Computed values

| formula | functional | remark | result |
|---|---|---|---|
| platinum(100)/monolayer zirconium triselenide contact | r2SCAN+rVV10 | the sheet didn't stay whole | unrelaxed W_sep 2.093 J/m²; interlayer distance 2.262 angstrom; work function Φ of the contact 5.811 eV; vacuum level shift on adding the 2D layer -0.902 eV |
| purple plague (111)/monolayer tungsten disulfide contact | r2SCAN+rVV10 | - | unrelaxed W_sep 0.554 J/m²; interlayer distance 2.51 angstrom; work function Φ of the contact 4.41 eV |
| nickel(111)/monolayer molybdenum ditelluride contact | r2SCAN+rVV10 | - | unrelaxed W_sep 1.332 J/m²; interlayer distance 2.387 angstrom; work function Φ of the contact 5.011 eV; vacuum level shift on adding the 2D layer -0.683 eV |
| palladium(111)/monolayer germanium monosulfide contact | r2SCAN+rVV10 | - | unrelaxed W_sep 1.933 J/m²; interlayer distance 2.026 angstrom; work function Φ of the contact 5.333 eV; vacuum level shift on adding the 2D layer -1.005 eV |
| molybdenum(110)/monolayer germanium selenide contact | r2SCAN+rVV10 | the sheet didn't stay whole | unrelaxed W_sep 4.32 J/m²; interlayer distance 2.17 angstrom; work function Φ of the contact 4.67 eV; vacuum level shift on adding the 2D layer 0.318 eV |
| monolayer BiOBr on Ag(100) | r2SCAN+rVV10 | - | unrelaxed W_sep 0.427 J/m²; interlayer distance 2.866 angstrom; work function Φ of the contact 4.292 eV |
| cobalt(10-10)/monolayer MoSSe (S side down) contact | r2SCAN+rVV10 | - | unrelaxed W_sep 1.375 J/m²; interlayer distance 1.947 angstrom; work function Φ of the contact 4.804 eV; vacuum level shift on adding the 2D layer -0.600 eV |
| thallium(0001)/monolayer platinum diselenide contact | r2SCAN+rVV10 | - | unrelaxed W_sep 0.581 J/m²; interlayer distance 2.91 angstrom; work function Φ of the contact 3.63 eV; vacuum level shift on adding the 2D layer 1.02 eV |
| monolayer arsenene on Au(111) | r2SCAN+rVV10 | - | unrelaxed W_sep 0.913 J/m²; interlayer distance 2.536 angstrom; work function Φ of the contact 5.164 eV; vacuum level shift on adding the 2D layer -0.794 eV |
| monolayer BiOCl on Ti(10-11) | r2SCAN+rVV10 | the sheet didn't stay whole | unrelaxed W_sep 4.485 J/m²; interlayer distance 1.769 angstrom; work function Φ of the contact 4.313 eV; vacuum level shift on adding the 2D layer 1.039 eV |
| copper(111)/monolayer α-In2Se3 (tetrahedral indium down) contact | r2SCAN+rVV10 | - | unrelaxed W_sep 0.646 J/m²; interlayer distance 2.466 angstrom; work function Φ of the contact 5.064 eV; vacuum level shift on adding the 2D layer 0.571 eV |
| hafnium(10-10)/monolayer platinum ditelluride contact | r2SCAN+rVV10 | the sheet didn't stay whole | unrelaxed W_sep 3.51 J/m²; interlayer distance 1.77 angstrom; work function Φ of the contact 3.87 eV; vacuum level shift on adding the 2D layer 0.908 eV |